DFT results

When Tl2BiSbTe4 in P2/m is calculated with r²SCAN+rVV10, the formation energy per atom is -0.29 eV per atom.

We ran r²SCAN+rVV10 on MoSTe in P63mc and found that its formation energy per atom is -0.62 eV per atom.